Computed values

* AcBiV2O8 (#119): r2SCAN V–O nearest-neighbor distance 1.71 Å, Bi–O nearest-neighbor distance 2.46 Å, Ac–O nearest-neighbor distance 2.50 Å
* SnSbBS4 (#4): r2SCAN+rVV10 and r2SCAN (remark: signs depend on the cell's orientation) piezoelectric matrix element d34 (strain-charge form) -5.6 pC/N, piezoelectric matrix element d36 (strain-charge form) 0.6 pC/N
* Y2CoCuGe4 (Amm2): r2SCAN interband contribution to ε2 at 0.5 eV 64, interband contribution to ε2 at 0.75 eV 43, interband contribution to ε2 at 1 eV 28, interband contribution to ε2 at 1.25 eV 26, interband contribution to ε2 at 1.5 eV 22, interband contribution to ε2 at 2 eV 19
* Nb2O5-TiO2 glass (molar ratio 52.7:47.3): r2SCAN+rVV10 (remark: a learned potential made the glass) Cahill-Pohl minimum thermal conductivity at 300 K 0.90 W/(m·K), high-temperature limit of the Cahill-Pohl minimum thermal conductivity 1.0 W/(m·K), longitudinal sound velocity 4.88 km s⁻¹, shear wave velocity 2.72 km s⁻¹